Calculated properties

formula; space group; theory; volume of the unit cell [Å³]; number of atoms in the cell
Zr2GeO2; Pmma, No. 51; r2SCAN; 1307; 80